Simulation summary

| Crystal | Space group | Functional | D(E_F) [per eV per atom] |
|---|---|---|---|
| WNi₂Rh₆ | C2/m, #12 | r2SCAN | 1.01 |
| Y₃RhIr₂Zn₂Sn | Amm2, #38 | r2SCAN | 0.64 |
| FeCoP | P-62m | r2SCAN | 0.46 |
| Ni₇SbP₂ | I4/mmm, #139 | r2SCAN | 0.62 |